[r2SCAN+U] Li3FeO4 [P2/c]: net magnetization = 0.00 Bohr magnetons per atom
[r2SCAN meta-GGA] tripod kagome Mg2Nd3O14Sb3 (remark: 4f moments left out): net magnetization = 0.00 Bohr magnetons per atom
[OFR2] CoInPt6 [P4/mmm, No. 123] (remark: not the ground state): net magnetization = 0.38 Bohr magnetons per atom
[PBEsol+SOC] RuRh2Co [P4/mmm], (110) surface, 3.7 Å film: net magnetization = 0.67 Bohr magnetons per atom
[r2SCAN+rVV10] CdPb3Se4 [R-3m, No. 166]: net magnetization = 0.00 Bohr magnetons per atom
[r2SCAN meta-GGA] GaCr3HfSe8 [R3m]: net magnetization = 0.00 Bohr magnetons per atom
[DFT (PBEsol)] (001)-oriented NiO5Ti2 surface [Cmcm, No. 63], 9.8 Å film: net magnetization = 0.25 Bohr magnetons per atom
[r2SCAN+U] MoO4Zr [C2/m, No. 12]: net magnetization = 0.00 Bohr magnetons per atom
[r2SCAN meta-GGA] B2FeRhRu4Ti2 [P2/m, No. 10]: net magnetization = 0.02 Bohr magnetons per atom [experiment: B2FeRhRu4Ti2 (P4/mbm): saturation moment per atom = 0.06 μB]
[r2SCAN meta-GGA] AlB4Sc3 [Pmmm, No. 47]: net magnetization = 0.00 Bohr magnetons per atom
[r2SCAN meta-GGA] Fe2VZn [Fm-3m, No. 225]: net magnetization = 0.89 Bohr magnetons per atom
[HSE03] CoNi5 [P-62m, No. 189] (remark: doubtful: the run may have ended in a false, metastable or unconverged electronic or spin state): net magnetization = 1.04 Bohr magnetons per atom
[r2SCAN meta-GGA] Na3PtPu3S8 [R-3m, No. 166]: net magnetization = 1.00 Bohr magnetons per atom
[r2SCAN+rVV10] RbAmCl6 [C2/m]: net magnetization = 0.00 Bohr magnetons per atom
[r2SCAN meta-GGA] BaCePb [P4/nmm]: net magnetization = 0.68 Bohr magnetons per atom
[r2SCAN meta-GGA] Pb2V2O7 [C2/m]: net magnetization = 0.00 Bohr magnetons per atom
[r2SCAN+rVV10] TlTcBr6 [C2/m]: net magnetization = 0.00 Bohr magnetons per atom
[HSE03] EuPd3, (111)-oriented film, about 7 Å thick, with La for the outermost Eu: net magnetization = 0.56 Bohr magnetons per atom
[r2SCAN meta-GGA] BiO6RhTe [P-31c, No. 163]: net magnetization = 0.00 Bohr magnetons per atom
[DFT-LDA] Sm2Mn3Sb4S12 [C2/m] (remark: in its own antiferromagnetic order; 4f moments left out): net magnetization = 0.00 Bohr magnetons per atom
[r2SCAN+rVV10] C34H30N2NiO12 [P-1, No. 2]: net magnetization = 0.03 Bohr magnetons per atom
[r2SCAN+U] Bi2CdCoO6 [P1, No. 1]: net magnetization = 0.00 Bohr magnetons per atom
[r2SCAN meta-GGA] Fe2Ir3Pt3Rh [Cm, No. 8] (remark: not the ground state): net magnetization = 0.91 Bohr magnetons per atom
[vdW-DF-C09] Cr2GaN [R3m, No. 160], spins alternating (11-20) planes: net magnetization = 0.00 Bohr magnetons per atom